{"formula": "Ba3Au2Zn2Sb4", "sg": "P-3m1", "xc": "r²SCAN+rVV10", "electronic density of states N(EF) with SO coupling [per eV per atom]": 0.04}
{"formula": "Au4Zn5Al", "sg": "C2/m", "xc": "DFT (r2SCAN)", "electronic density of states N(EF) with SO coupling [per eV per atom]": 0.22}
{"formula": "Rh3In2Sb", "sg": "Cmcm", "xc": "DFT (r2SCAN)", "electronic density of states N(EF) with SO coupling [per eV per atom]": 0.33}
{"formula": "ScPt3", "sg": "P63/mmc", "xc": "DFT (r2SCAN)", "electronic density of states N(EF) with SO coupling [per eV per atom]": 0.73, "spin-orbit-corrected cohesive energy E_coh [eV per atom]": 5.91}
{"formula": "Zr4NbAu3", "sg": "No. 123", "xc": "DFT (r2SCAN)", "electronic density of states N(EF) with SO coupling [per eV per atom]": 0.92}
{"formula": "SrRh4Bi12", "sg": "No. 204", "xc": "r²SCAN+rVV10", "electronic density of states N(EF) with SO coupling [per eV per atom]": 0.46}
{"formula": "ordered Sc2Te2.5S0.5", "sg": "No. 12", "xc": "r²SCAN+rVV10", "electronic density of states N(EF) with SO coupling [per eV per atom]": 0.19}
{"formula": "HfBe5", "sg": "P6/mmm", "xc": "DFT (r2SCAN)", "electronic density of states N(EF) with SO coupling [per eV per atom]": 0.25, "spin-orbit-corrected cohesive energy E_coh [eV per atom]": 4.42}
{"formula": "Co2PdTe4", "sg": "No. 227", "xc": "DFT (r2SCAN)", "electronic density of states N(EF) with SO coupling [per eV per atom]": 0.33}
{"formula": "YMgGaSn", "sg": "No. 47", "xc": "DFT (r2SCAN)", "electronic density of states N(EF) with SO coupling [per eV per atom]": 0.38}
{"formula": "YPt2Ga2", "sg": "I4/mmm", "xc": "DFT (r2SCAN)", "electronic density of states N(EF) with SO coupling [per eV per atom]": 0.51}
{"formula": "ScTiNi2Sn2", "sg": "No. 160", "xc": "DFT (r2SCAN)", "electronic density of states N(EF) with SO coupling [per eV per atom]": 0.56}